Task: estimate the rVV10 result for O5TiW in I4mm.
Answer: unit cell volume (Z = 2) 250.2 Å³ and volume per atom 17.87 Å³